First-principles data

- ordered Ta0.5Nb0.5SeCl (Pmn21, orthorhombic): DFT-r2SCAN electron DOS mass 2.09 m_0, electron effective mass in the lightest direction 0.75 m_0, largest principal value of the conduction-band effective mass tensor 0.85 m_0, splitting between the lowest and next conduction bands at the conduction band minimum 0.09 eV, valence-band DOS effective mass 1.46 m_0, m_h* along the lightest direction 0.50 m_0
- GaSe (C2/m, monoclinic): r2SCAN+rVV10 electron DOS mass 0.83 m_0, electron effective mass in the lightest direction 0.26 m_0, largest principal value of the conduction-band effective mass tensor 1.26 m_0, splitting between the lowest and next conduction bands at the conduction band minimum 0.76 eV, valence-band DOS effective mass 1.40 m_0, m_h* along the lightest direction 0.57 m_0; vs measured: GaSe (phase not stated): electron mass 1.6 m_e (along c, indirect-gap conduction band minimum), hole mass 0.5 m_e (density-of-states, approximate value, p-type, Hall constant)
- Sr3GeS4 (Cm, monoclinic): r2SCAN+rVV10 electron DOS mass 0.90 m_0, electron effective mass in the lightest direction 0.23 m_0, largest principal value of the conduction-band effective mass tensor 5.22 m_0, splitting between the lowest and next conduction bands at the conduction band minimum 0.82 eV, valence-band DOS effective mass 1.20 m_0, m_h* along the lightest direction 0.42 m_0
- PtI2 (Pnma): r2SCAN+D4 electron DOS mass 5.16 m_0, minimum energy separation to the next conduction band for states near the CBM 0.00 eV, electron effective mass in the lightest direction 0.31 m_0, largest principal value of the conduction-band effective mass tensor 9.90 m_0, splitting between the lowest and next conduction bands at the conduction band minimum 0.11 eV, valence-band DOS effective mass 2.43 m_0
- Cs2Tl2V2O7 (R-3m): DFT-r2SCAN electron DOS mass 3.56 m_0, electron effective mass in the lightest direction 1.20 m_0, largest principal value of the conduction-band effective mass tensor 20.98 m_0, splitting between the lowest and next conduction bands at the conduction band minimum 0.00 eV, valence-band DOS effective mass 1.02 m_0, m_h* along the lightest direction 0.78 m_0
- NaLiHgS2 (P3m1, trigonal): DFT-r2SCAN electron DOS mass 0.16 m_0, electron effective mass in the lightest direction 0.16 m_0, largest principal value of the conduction-band effective mass tensor 0.20 m_0, splitting between the lowest and next conduction bands at the conduction band minimum 3.78 eV, valence-band DOS effective mass 2.63 m_0, m_h* along the lightest direction 1.46 m_0
- SrSn3S4 (R3m, rhombohedral): r2SCAN+rVV10 electron DOS mass 1.62 m_0, electron effective mass in the lightest direction 0.62 m_0, largest principal value of the conduction-band effective mass tensor 0.67 m_0, splitting between the lowest and next conduction bands at the conduction band minimum 0.31 eV, valence-band DOS effective mass 0.52 m_0, m_h* along the lightest direction 0.30 m_0
- vacancy-ordered double perovskite Cs2HfBr6: r2SCAN+rVV10 electron DOS mass 6.80 m_0, electron effective mass in the lightest direction 1.77 m_0, largest principal value of the conduction-band effective mass tensor 1.77 m_0, splitting between the lowest and next conduction bands at the conduction band minimum 0.57 eV, valence-band DOS effective mass 6.31 m_0, m_h* along the lightest direction 1.67 m_0
- SrP3 (C2/m): DFT-r2SCAN electron DOS mass 0.57 m_0, electron effective mass in the lightest direction 0.21 m_0, largest principal value of the conduction-band effective mass tensor 1.34 m_0, splitting between the lowest and next conduction bands at the conduction band minimum 0.81 eV, valence-band DOS effective mass 1.92 m_0, m_h* along the lightest direction 0.25 m_0
- CaMg2Sb2 (P-3m1, trigonal): r2SCAN+rVV10 electron DOS mass 1.10 m_0, electron effective mass in the lightest direction 0.24 m_0, largest principal value of the conduction-band effective mass tensor 1.30 m_0, splitting between the lowest and next conduction bands at the conduction band minimum 1.72 eV, valence-band DOS effective mass 0.41 m_0, m_h* along the lightest direction 0.15 m_0
- BaS2 (C2/c): DFT-r2SCAN electron DOS mass 2.33 m_0, electron effective mass in the lightest direction 0.23 m_0, largest principal value of the conduction-band effective mass tensor 7.68 m_0, splitting between the lowest and next conduction bands at the conduction band minimum 0.20 eV, valence-band DOS effective mass 4.95 m_0, m_h* along the lightest direction 1.03 m_0
- NbSe2IBr (Cm, monoclinic): r2SCAN+rVV10 electron DOS mass 3.61 m_0, electron effective mass in the lightest direction 0.66 m_0, largest principal value of the conduction-band effective mass tensor 3.39 m_0, splitting between the lowest and next conduction bands at the conduction band minimum 0.71 eV, valence-band DOS effective mass 2.92 m_0, m_h* along the lightest direction 1.26 m_0
- ordered In0.5Ga0.5S (P63mc, hexagonal): DFT-r2SCAN electron DOS mass 0.23 m_0, electron effective mass in the lightest direction 0.21 m_0, largest principal value of the conduction-band effective mass tensor 0.29 m_0, splitting between the lowest and next conduction bands at the conduction band minimum 0.54 eV, valence-band DOS effective mass 1.64 m_0, m_h* along the lightest direction 0.24 m_0
- AgHgPS4 (Pc, monoclinic): DFT-r2SCAN electron DOS mass 0.32 m_0, electron effective mass in the lightest direction 0.29 m_0, largest principal value of the conduction-band effective mass tensor 0.41 m_0, splitting between the lowest and next conduction bands at the conduction band minimum 0.39 eV, valence-band DOS effective mass 1.02 m_0, m_h* along the lightest direction 0.72 m_0
- CsI2Br (Pnma, orthorhombic): r2SCAN+rVV10 electron DOS mass 3.26 m_0, electron effective mass in the lightest direction 1.32 m_0, largest principal value of the conduction-band effective mass tensor 5.71 m_0, splitting between the lowest and next conduction bands at the conduction band minimum 0.00 eV, valence-band DOS effective mass 9.70 m_0, m_h* along the lightest direction 2.23 m_0
- thortveitite-type In2Ge2O7 (C2/m): DFT-r2SCAN electron DOS mass 0.27 m_0, electron effective mass in the lightest direction 0.26 m_0, largest principal value of the conduction-band effective mass tensor 0.29 m_0, splitting between the lowest and next conduction bands at the conduction band minimum 4.59 eV, valence-band DOS effective mass 5.14 m_0, m_h* along the lightest direction 1.54 m_0
- CrSBr (Pmmn): DFT-r2SCAN electron DOS mass 3.63 m_0, electron effective mass in the lightest direction 0.25 m_0, largest principal value of the conduction-band effective mass tensor 28.58 m_0, splitting between the lowest and next conduction bands at the conduction band minimum 0.00 eV, valence-band DOS effective mass 1.00 m_0, m_h* along the lightest direction 0.49 m_0
- RbLiO (Pnma, orthorhombic): DFT-r2SCAN electron DOS mass 0.43 m_0, electron effective mass in the lightest direction 0.37 m_0, largest principal value of the conduction-band effective mass tensor 0.48 m_0, splitting between the lowest and next conduction bands at the conduction band minimum 1.61 eV, valence-band DOS effective mass 29.20 m_0, m_h* along the lightest direction 7.87 m_0
- SrLaCrS4 (I4mm): r2SCAN+rVV10 electron DOS mass 1.12 m_0, electron effective mass in the lightest direction 0.32 m_0, splitting between the lowest and next conduction bands at the conduction band minimum 0.75 eV, valence-band DOS effective mass 5.98 m_0, m_h* along the lightest direction 1.23 m_0, m_h* along the heaviest direction 5.65 m_0
- Sr3SnS4 (Pm-3m, cubic): r2SCAN+rVV10 electron DOS mass 0.77 m_0, electron effective mass in the lightest direction 0.24 m_0, largest principal value of the conduction-band effective mass tensor 0.24 m_0, splitting between the lowest and next conduction bands at the conduction band minimum 0.00 eV, valence-band DOS effective mass 0.07 m_0, m_h* along the lightest direction 0.08 m_0
- TlInSeS (P63/mmc, hexagonal): r2SCAN+rVV10 electron DOS mass 1.39 m_0, electron effective mass in the lightest direction 0.32 m_0, largest principal value of the conduction-band effective mass tensor 1.20 m_0, splitting between the lowest and next conduction bands at the conduction band minimum 0.00 eV, valence-band DOS effective mass 1.17 m_0, m_h* along the lightest direction 0.14 m_0
- 2H-WS2 (P63/mmc): r2SCAN+D4 electron DOS mass 1.88 m_0, minimum energy separation to the next conduction band for states near the CBM 0.57 eV, electron effective mass in the lightest direction 0.55 m_0, largest principal value of the conduction-band effective mass tensor 0.59 m_0, splitting between the lowest and next conduction bands at the conduction band minimum 0.77 eV, valence-band DOS effective mass 0.68 m_0
- ordered In0.5Ga0.5Se (R3m, rhombohedral): r2SCAN+rVV10 electron DOS mass 0.13 m_0, electron effective mass in the lightest direction 0.12 m_0, largest principal value of the conduction-band effective mass tensor 0.14 m_0, splitting between the lowest and next conduction bands at the conduction band minimum 1.88 eV, valence-band DOS effective mass 0.70 m_0, m_h* along the lightest direction 0.13 m_0
- ZnSb2O4 (I222, orthorhombic): r2SCAN+rVV10 electron DOS mass 1.82 m_0, electron effective mass in the lightest direction 0.27 m_0, largest principal value of the conduction-band effective mass tensor 18.99 m_0, splitting between the lowest and next conduction bands at the conduction band minimum 0.56 eV, valence-band DOS effective mass 1.92 m_0, m_h* along the lightest direction 0.66 m_0
- K2ZnO2 (Ibam): r2SCAN+rVV10 electron DOS mass 0.39 m_0, electron effective mass in the lightest direction 0.35 m_0, largest principal value of the conduction-band effective mass tensor 0.44 m_0, splitting between the lowest and next conduction bands at the conduction band minimum 3.46 eV, valence-band DOS effective mass 7.49 m_0, m_h* along the lightest direction 3.05 m_0
- Cu2CdSiSe4 (I-4): DFT-r2SCAN electron DOS mass 0.12 m_0, electron effective mass in the lightest direction 0.12 m_0, largest principal value of the conduction-band effective mass tensor 0.15 m_0, splitting between the lowest and next conduction bands at the conduction band minimum 1.32 eV, valence-band DOS effective mass 2.44 m_0, m_h* along the lightest direction 0.85 m_0
- BaHfN2 (P4/nmm): r2SCAN+rVV10 electron DOS mass 0.99 m_0, electron effective mass in the lightest direction 0.21 m_0, splitting between the lowest and next conduction bands at the conduction band minimum 0.15 eV, valence-band DOS effective mass 2.85 m_0, m_h* along the lightest direction 0.61 m_0, m_h* along the heaviest direction 3.56 m_0
- CuI (P4/nmm, tetragonal): r2SCAN+D4 electron DOS mass 0.24 m_0, minimum energy separation to the next conduction band for states near the CBM 1.25 eV, electron effective mass in the lightest direction 0.24 m_0, largest principal value of the conduction-band effective mass tensor 0.26 m_0, splitting between the lowest and next conduction bands at the conduction band minimum 1.34 eV, valence-band DOS effective mass 2.02 m_0; vs measured: CuI (F-43m): electron mass 0.33 m_e (from emission band temperature shift, exciton-electron collision emission)